DFT results

According to r2SCAN, the Mg-Au-Sn compound MgAu₈Sn₂ (Immm) has a volume of the conventional unit cell (Z = 2) of 423.9 Å³ and a volume per atom of 19.27 Å³.
At the rev-vdW-DF2 level, WSe₃ (tungsten selenide) (P-42₁m) (remark: doubtful) shows a volume of the conventional unit cell (Z = 4) of 572.5 Å³.